First-principles data

IGZO (P2/m), Hf-Si pair (Hf_In–Si_Ga), compositionally ordered alloy by DFT-HSE06 -> binding energy (energy cost of separating the pair) for E_F at the VBM -0.13 eV, binding energy (energy cost of separating the pair) for E_F at midgap -0.13 eV, binding energy (energy cost of separating the pair) for E_F at the CBM -0.13 eV, binding energy (energy cost of separating the pair) for neutral pair from neutral constituents -0.13 eV
corundum (alumina), H-O pair (H_i–O_i) by PBE0 (remark: the host may rearrange around H_i–O_i(+3); the host may rearrange around O_i(+2)) -> binding energy (energy cost of separating the pair) for H_i (q = +1) + O_i (q = +2) -> (H_i–O_i) (q = +3) -0.19 eV
alpha-quartz silica (P3221), Mg-F pair (Mg_Si–F_i) by DFT-r2SCAN (remark: Mg_Si–F_i(-3) may not be converged; Mg_Si–F_i can rearrange into a lower defect; F_i can rearrange into a lower defect) -> binding energy (energy cost of separating the pair) for Mg_Si (q = -2) + F_i (q = -1) -> (Mg_Si–F_i) (q = -3) -1.26 eV
monoclinic hafnium oxide, Ca-N pair (Ca_Hf–N_O) by PBE0 (remark: the host may rearrange around N_O(+3)) -> binding energy (energy cost of separating the pair) for Ca_Hf (q = -2) + N_O (q = +3) -> (Ca_Hf–N_O) (q = +1) 2.30 eV
diamond cubic silicon (Fd-3m), N-Ni pair (N_Si–Ni_i) by DFT-HSE06 -> binding energy (energy cost of separating the pair) for E_F at the VBM 0.33 eV